DFT results

* hexagonal CeCuGe (P63/mmc, hexagonal), (0001)-plane biaxial strain: +1.6%: PET-OMat-S (machine-learned potential) (remark: without LO-TO splitting) highest optical phonon frequency at Γ 210 cm-1
* Hg3ZnS2Te2 (Pmm2), on the lattice of Cd3ZnS2Te2: DFT-r2SCAN (remark: without LO-TO splitting) highest optical phonon frequency at Γ 256 cm-1
* Li5NBr2 (Immm): DFT (LDA) (remark: without LO-TO splitting) highest optical phonon frequency at Γ 696 cm-1
* AlB2-type chromium diboride (P6/mmm, hexagonal): SOGGA (remark: without LO-TO splitting) highest optical phonon frequency at Γ 954 cm-1
* hexagonal close-packed lutetium, +1.5% [11-20] uniaxial strain, lateral dimensions fixed: SevenNet-l3i5 (machine-learned potential) (remark: without LO-TO splitting) highest optical phonon frequency at Γ 92 cm-1
* InGa2P3 (I-4m2), +2.4% biaxial strain in the (001) plane: GFN1-xTB (tight binding) (remark: without LO-TO splitting) highest optical phonon frequency at Γ 333 cm-1
* hexagonal Cs2AgCuTe2 (P-6m2, hexagonal): SevenNet-0 (machine-learned potential) (remark: without LO-TO splitting) highest optical phonon frequency at Γ 155 cm-1
* orthorhombic TiCrRu5Ir (Amm2, orthorhombic), P = 12 GPa: DFT-r2SCAN (remark: without LO-TO splitting) highest optical phonon frequency at Γ 265 cm-1
* cubic Mo6AgNi (Pm-3, cubic): DFT-HSE06 (remark: without LO-TO splitting) highest optical phonon frequency at Γ 260 cm-1
* Al7As3Sb4 (R3m): DFT-r2SCAN (remark: without LO-TO splitting) highest optical phonon frequency at Γ 371 cm-1
* rhombohedral MgLa2ZrO6 (R-3, rhombohedral), with the lattice vectors of MgLa2TiO6: DFT-r2SCAN (remark: without LO-TO splitting) highest optical phonon frequency at Γ 785 cm-1
* trigonal SnPtS2Se2 (P-3m1, trigonal), (0001)-plane biaxial strain: +1%: rev-vdW-DF2 (remark: doubtful: it relaxed to a cell whose proportions differ from the given one's by over 8%; without LO-TO splitting) highest optical phonon frequency at Γ 302 cm-1
* triclinic IrP2O7 (P-1, triclinic): DFT-r2SCAN (remark: without LO-TO splitting) highest optical phonon frequency at Γ 1192 cm-1
* hexagonal LaAgSb (P63/mmc, hexagonal): DFT-PBEsol (remark: without LO-TO splitting) highest optical phonon frequency at Γ 178 cm-1
* LaAuCdAs2 (P3m1): DFT-PBEsol (remark: without LO-TO splitting) highest optical phonon frequency at Γ 177 cm-1
* tetragonal ordered Cd0.2Zn0.8O (I-4m2, tetragonal): DFT-r2SCAN (remark: without LO-TO splitting) highest optical phonon frequency at Γ 545 cm-1